Calculated properties

ScHfAsP (P63/mmc) was studied in r²SCAN+rVV10, where its volume of the conventional unit cell (16 atoms) equals 304.5 Å³.
Within r2SCAN, Mo₂Nb₆Ta (#12) is found to have a unit cell volume (18 atoms) of 313.5 Å³.
Within r2SCAN, CuNiBaGe₂ (#119) is found to have a unit cell volume (Z = 2) of 205.6 Å³.
Within HSEsol, HgCs₂As₂ (#60) is found to have a volume of the unit cell (Z = 4) of 861.6 Å³ and a volume per atom of 43.08 Å³.
FeCr2O4 (Fd-3m) was studied in r2SCAN, where its unit cell volume equals 583.5 Å³ and its number of atoms in the cell equals 56.
Within PBE+D2, rock salt CdS is found to have a unit cell volume (Z = 4) of 156.0 Å³ and a volume per atom of 19.50 Å³.
Zr₂HfBa₃O₉ (#164) was studied in LDA, where its unit cell volume (Z = 1) equals 213.2 Å³.
CuV₂ (#69) was studied in rev-vdW-DF2, where its unit cell volume equals 151.9 Å³ and its number of atoms in the cell equals 12.